First-principles data

PBEsol+DMFT run on TiWSi4 (F222) finished: γ = 4.578 mJ/(mol K²)